According to DFT-r2SCAN, Pd5S2(20-1) (C2/c, #15) (top layer S, then Pd) has a surface formation energy of 0.73 J/m². According to HSE06 + spin-orbit coupling, TaScSr2S6 (P2_1/c, #14) has a S (undoped, 900 K) of -436 uV/K. At the DFT-r2SCAN level, RbPd2F5 (Imma) shows a volume of 16.2 Å^3/atom. According to DFT-r2SCAN, Pd8MnMg2 (C2/m, #12) has an elastic stiffness C11 of 227 GPa, an elastic stiffness C12 of 121 GPa, an elastic stiffness C13 of 82.7 GPa, an elastic stiffness C22 of 186 GPa, an elastic stiffness C23 of 125 GPa and an elastic stiffness C33 of 223 GPa. At the HSE06+D3(BJ) level, C10H6Cl2N2S2 (P-1, #2) (under 3 GPa) shows a computed band-gap energy of 2.93 eV. According to DFT-r2SCAN, NpNa5O6 (C2/m, #12) has an elastic stiffness C44 of 30.9 GPa, an elastic stiffness C55 of 39.8 GPa, an elastic stiffness C66 of 40.7 GPa, an elastic stiffness C15 of 11.8 GPa, an elastic stiffness C25 of -1.6 GPa and an elastic stiffness C35 of 4.8 GPa. According to r2SCAN+U, RuCoO4 (I4_1md, #109) has a bulk modulus B of 255 GPa. At the r2SCAN+rVV10 with HSE06 band edges level, Sn incorporated on the In sublattice in In3AsSe6 (P-1, #2) (Wyckoff 2i, x = 0.04, y = 0.17, z = 0.12, growth conditions giving the defect its lowest formation energy) shows an energy of formation for net charge +1 with the electron chemical potential at the VBM of -0.42 eV and an energy of formation for net charge -1 with the electron chemical potential at the VBM of 1.52 eV. At the r2SCAN with HSE06 band edges level, O incorporated on the S sublattice in arsenopyrite-type RuSbS (remark: further charges may be stable) shows a (-1/0) CTL above the VBM of 1.23 eV, a (-1/0) CTL below the CBM of 0.31 eV, a (-2/-1) CTL above the VBM of 1.39 eV and a (-2/-1) CTL below the CBM of 0.15 eV. According to DFT-r2SCAN, GaZn2Cu2 (C2/m, #12) has a volume of 13.1 Å^3/atom. According to PET-OMAD-S (machine-learned potential), Bi2NbHf3P2 (P3m1, #156) has a lowest Γ-point phonon frequency excluding acoustic modes (imaginary reported as negative) of 68.09 cm⁻¹. At the DFT-r2SCAN level, Sr2IrH5 (I4mm) (+2.4% uniaxial strain along [001]) shows a strain energy of 2.127 meV per atom and a uniaxial stress σ (positive in tension) of 2.053 GPa. At the r2SCAN + spin-orbit coupling level, WV2 (P-3m1, #164) shows an orbital moment μL of V for spins parallel to the a axis of -0.014 μ_B. At the DFT-r2SCAN level, Sn3Ti2Zr3 (P6_3/mcm, #193) shows a ħω_p of 2.26 eV, a root-mean-square Fermi velocity of 2.80 ×10⁵ m/s, a product of resistivity and mean free path of 28.5 ×10⁻¹⁶ Ω m², a smallest intraband plasma frequency of 1.97 eV, a largest principal plasma frequency of 2.74 eV and a figure of merit ρλ along the optimal transport axis of 19.7 ×10⁻¹⁶ Ω m². According to r2SCAN+rVV10, IrLiKCl6 (P-31c, #163) has an electron density-of-states effective mass of 8.2 m_0, an effective density of states in the conduction band at room temperature of 5.9e+20 cm⁻³, an E(next same-spin CB) − E(lowest CB) of 0.00 eV, an opposite-spin CB edge relative to the overall CB minimum of 2.37 eV, an effective mass of holes of 7.0 m_0 and a valence-band density-of-states effective mass of 4.9 m_0. According to DFT-r2SCAN, Ti6P2O (C2/m, #12) has a shear modulus of 96.4 GPa, an E of 243 GPa, a Poisson's coefficient ν of 0.26, a theoretical density of 4.89 g/cm3, a bulk modulus of 169 GPa and a universal anisotropic index of 0.18. At the DFT-r2SCAN level, Ni4PdCoFe2 (P4/mmm, #123) (1:1 superlattice) shows a net magnetization of 1.38 μB per atom. According to DFT-r2SCAN, Pd2BaGe2 (I4/mmm, #139) has an unscreened Drude ħω_p of 4.90 eV, a minimum unscreened plasma energy over polarizations of 3.87 eV, a lowest-energy plasmon of 11.79 eV, a −ε′/ε″ (633 nm) of 0.54, an αs (opaque sample) of 42 % and a visible light transmittance of a 10 nm film of 39 %. At the DFT-r2SCAN level, Mg2AgIn (P4/mmm) shows a dip position in the reflection spectrum of 620 nm and a R_min at the reflectivity dip of 81 %. According to DFT-r2SCAN, Co2Rb6O7 (P2_1/c, #14) has a formation enthalpy of -1.47 eV per atom. At the r2SCAN+rVV10 level, I4_1/a strontium tungstate (001)/F-43m aluminum phosphide (100) shows an interfacial work of separation of 1.55 J/m², a shortest distance across the interface of 1.84 angstrom and an interface dipole Δ of -1.50 eV. At the r2SCAN+rVV10 with HSE06 band edges level, F incorporated on the S sublattice in InCdAsS (R3m, #160) (optimal growth conditions for forming the defect) (remark: further charges may be stable) shows an energy of defect formation with the Fermi level at the gap centre of 0.79 eV. According to DFT-r2SCAN, Ti2NSb (P6_3/mmc, #194) has a resistivity ρ at 300 K of 20.1 μΩ-cm. At the r2SCAN+U level, MoK3F7 (Cm, #8) shows a computed direct band gap of 3.54 eV.